Calculated properties

Formula & Symmetry & Case & Theory & Remark & Result \\
\hline
In$_3$CrS$_6$ & R3 & - & r2SCAN and PBEsol+U & - & highest polar longitudinal frequency 347 cm-1 \\
Tl$_2$BiAuBr$_6$ & P1 & - & r2SCAN with spin–orbit coupling & - & valence spin splitting 65 meV; conduction spin splitting 78 meV; conduction spin splitting coefficient α 0.41 eV Å \\
hexagonal Ti$_2$AlC(0001) on top of C15 HfMo$_2$(111) & - & - & r2SCAN+rVV10 & - & work of separation 5.41 J/m²; shortest distance across 2.78 Å; contact potential 0.04 eV \\
Yb$_2$AsI & R-3m & - & HSE06 & - & calculated band gap 0.95 eV \\
Ta$_3$S$_2$ & Aem2 & mobile electrons & r2SCAN with spin–orbit coupling & The undoped crystal's own electrons and holes change the coefficient by 10 μV/K or more up to 10²⁰ per cm³ at 300 K, up to 10²⁰ at 600 K and up to 10²¹ at 900 K, and the second set's often at heavier doping and lower temperature too. Those values, of which some even have their sign reversed, hang on the overlap, and on giving electrons and holes the same relaxation time. r2SCAN can close a real gap. HSE06 gives these bands no gap & highest power factor over relaxation time (300 K) 3.1 ×10¹⁰ W/(m K² s); highest power factor over relaxation time (600 K) 4.3 ×10¹⁰ W/(m K² s); highest power factor over relaxation time (900 K) 5.6 ×10¹⁰ W/(m K² s) \\
Nb$_2$O$_3$ & C2/c & (10-1) surface plane & r2SCAN & - & surface energy 1.55 J/m² \\
Ga2Se2S & Imm2 & at 600 K & r2SCAN+rVV10 & - & median speed (heat carriers along the worst direction) 1.4 km/s; median lifetime (heat carriers along the worst direction) 16 ps \\
K$_2$NaLaBr$_6$ & P2$_1$/c & - & r2SCAN+rVV10 & - & quadrupole coupling size (Na) 0.394 MHz; highest NQR line (Na) 0.204 MHz; field gradient Vzz (La) 1.29 ×10²¹ V/m²; field gradient's asymmetry (La) 0.90; quadrupole coupling size (La) 6.41 MHz; highest NQR line (La) 1.25 MHz \\